DFT results

| formula | symmetry | functional | cell volume (8 atoms) [Å³] | volume per atom [Å³] |
|---|---|---|---|---|
| BaGe | Cmcm | r2SCAN | 264.8 | 33.10 |